DFT results

Within r²SCAN with HSE06 band edges, the H_i defect in Bi3 In1 Mo2 O12 (space group C2/c, monoclinic) is found to have an emission linewidth at 300 K for hole capture by the 0 charge state of 0.63 eV. Within r²SCAN with HSE06 band edges, Sb on Ca's site in Ca2Sb2O7 (space group Imma) (site 4a at 0 0 0) (remark: further charges may be stable) is found to have a free-to-bound emission linewidth at 300 K (electron capture in charge state +3) of 0.64 eV. Ti on In's site in In2Ti2O7 (space group C2/m) was studied in r²SCAN with HSE06 band edges (remark: further charges may be stable), where its emission linewidth at 300 K for hole capture by the 0 charge state equals 0.67 eV. Li on Zn's site in ZnSb2O6 (space group P42/mnm) was studied in r²SCAN with HSE06 band edges (remark: further charges may be stable), where its free-to-bound emission linewidth at 300 K (electron capture in charge state 0) equals 0.61 eV. Er on Sr's site in Sr2PO3N (space group Pnma) (site 4c at 0.01 0.25 0.2) was studied in r²SCAN with HSE06 band edges (remark: further charges may be stable), where its emission linewidth at 300 K for hole capture by the 0 charge state equals 0.68 eV. The F_O defect in barium aluminum niobate (space group Fm-3m, cubic) was studied in r²SCAN with HSE06 band edges (remark: further charges may be stable), where its emission linewidth at 300 K for hole capture by the 0 charge state equals 0.67 eV. Si on As's site in Zn4O(AsO4)2 (space group P21/c) (site 4e at 0.0 0.52 0.21) was studied in r²SCAN with HSE06 band edges (remark: further charges may be stable), where its free-to-bound emission linewidth at 300 K (electron capture in charge state 0) equals 0.72 eV. Within r²SCAN with HSE06 band edges, Co on Cu's site in AgCuS (space group Pnma) is found to have a free-to-bound emission linewidth at 300 K (electron capture in charge state +1) of 0.22 eV. Within r²SCAN with HSE06 band edges, the Ge_B defect in orthorhombic praseodymium borate (remark: further charges may be stable) is found to have an emission linewidth at 300 K for hole capture by the -1 charge state of 0.75 eV. Within r²SCAN with HSE06 band edges, Ce on Zr's site in Mg4ZrN4 (space group P-1) is found to have a free-to-bound emission linewidth at 300 K (electron capture in charge state +1) of 0.44 eV. Within r²SCAN+rVV10 with HSE06 band edges, Cr on Mg's site in Ca2MgAs2 (space group Cmc21) is found to have an emission linewidth at 300 K for hole capture by the -1 charge state of 0.28 eV. Within r²SCAN with HSE06 band edges, the W_Sb defect in barium antimonate (space group P-31m, trigonal) is found to have an emission linewidth at 300 K for hole capture by the 0 charge state of 0.62 eV. Within r²SCAN with HSE06 band edges, the Ca_Sm defect in samarium iodate (space group P21/c, monoclinic) is found to have a free-to-bound emission linewidth at 300 K (electron capture in charge state 0) of 0.68 eV. The V_S defect in orthorhombic perovskite calcium hafnium sulfide (4c site (0.47, 0.25, 0.62)) was studied in r²SCAN with HSE06 band edges (remark: further charges may be stable), where its emission linewidth at 300 K for hole capture by the +1 charge state equals 0.43 eV. As on Ge's site in K2GeF6 (space group P-3m1) was studied in r²SCAN with HSE06 band edges (remark: further charges may be stable), where its emission linewidth at 300 K for hole capture by the -1 charge state equals 0.87 eV. Within r²SCAN with HSE06 band edges, the N_O defect in K1 Na1 Nd1 O5 Ta1 (space group P4/nmm, tetragonal) (2c site (0.25, 0.25, 0.97)) is found to have a free-to-bound emission linewidth at 300 K (electron capture in charge state 0) of 0.67 eV. W on Ga's site in ZnInGaO4 (space group R3m) was studied in HSE06, where its emission linewidth at 300 K for hole capture by the +2 charge state equals 0.70 eV. Within r²SCAN with HSE06 band edges, the Zn_Sr defect in Cu2 O14 Sr9 Zn4 (space group C2/m, monoclinic) (Wyckoff site 4i, x = 0.19, y = 0, z = 0.73) is found to have a free-to-bound emission linewidth at 300 K (electron capture in charge state +1) of 0.55 eV. The K_Ba defect in dibarium trisilicate (space group P21/c, monoclinic) (Wyckoff 4e, x = 0.08, y = 0.23, z = 0.11) was studied in r²SCAN with HSE06 band edges (remark: further charges may be stable), where its free-to-bound emission linewidth at 300 K (electron capture in charge state 0) equals 0.76 eV. Within r²SCAN with HSE06 band edges, Al on Si's site in HfSiO4 (space group I41/amd) (remark: further charges may be stable) is found to have a free-to-bound emission linewidth at 300 K (electron capture in charge state 0) of 0.71 eV. N on O's site in Sr4Bi2O9 (space group P21/c) (site 4e at 0.23 0.54 0.47) was studied in r²SCAN with HSE06 band edges, where its emission linewidth at 300 K for hole capture by the -1 charge state equals 0.55 eV. Within r²SCAN with HSE06 band edges, the V_B defect in B2 Mo1 O9 Pr2 (space group P-1, triclinic) (Wyckoff site 2i, x = 0.24, y = 0.75, z = 0.84) (remark: further charges may be stable) is found to have an emission linewidth at 300 K for hole capture by the -3 charge state of 0.56 eV. Within r²SCAN with HSE06 band edges, the Fe_i defect in dysprosia (space group Ia-3, cubic) (remark: further charges may be stable) is found to have an emission linewidth at 300 K for hole capture by the +1 charge state of 0.59 eV. Within r²SCAN with HSE06 band edges, the Li_Sr defect in strontium gallate (space group P21/c, monoclinic) (Wyckoff 4e, x = 0.46, y = 0.74, z = 0.15) is found to have a free-to-bound emission linewidth at 300 K (electron capture in charge state 0) of 0.77 eV. Within r²SCAN with HSE06 band edges, the F_O defect in Bi2 O6 S1 (space group C2/c, monoclinic) (8f site at (0.25, 0.47, 0.62)) is found to have an emission linewidth at 300 K for hole capture by the 0 charge state of 0.69 eV. The In_Si defect in disilicon dinitride oxide (space group Cmc21, orthorhombic) was studied in r²SCAN with HSE06 band edges (remark: further charges may be stable), where its free-to-bound emission linewidth at 300 K (electron capture in charge state 0) equals 0.73 eV. The P_S defect in B1 Rb1 S3 (space group P21/c, monoclinic) (Wyckoff 4e, x = 0.43, y = 0.68, z = 0.67) was studied in r²SCAN with HSE06 band edges, where its free-to-bound emission linewidth at 300 K (electron capture in charge state 0) equals 0.62 eV. The Mg_Ga defect in calcium gallate (space group Pna21, orthorhombic) (4a (0.15, 0.24, 0.35)) was studied in r²SCAN with HSE06 band edges, where its free-to-bound emission linewidth at 300 K (electron capture in charge state 0) equals 0.78 eV. Within r²SCAN+rVV10 with HSE06 band edges, Se on W's site in W3Te2Se4 (space group P-6m2) (site 1a at 0 0 0) is found to have a free-to-bound emission linewidth at 300 K (electron capture in charge state +1) of 0.22 eV. The Er_Zr defect in O8 Si1 Zr3 (space group I-42m, tetragonal) (2a (0, 0, 0)) was studied in r²SCAN with HSE06 band edges, where its free-to-bound emission linewidth at 300 K (electron capture in charge state 0) equals 0.63 eV. Within HSE06, the S_O defect in molybdenum(VI) oxide-II (Wyckoff 2e, x = 0.6, y = 0.25, z = 0.18) is found to have a free-to-bound emission linewidth at 300 K (electron capture in charge state +4) of 0.33 eV. The O_As defect in ordered RbZnAs0.5P0.5 (space group P-6m2, hexagonal) was studied in r²SCAN+rVV10 with HSE06 band edges (remark: further charges may be stable), where its emission linewidth at 300 K for hole capture by the -1 charge state equals 0.37 eV.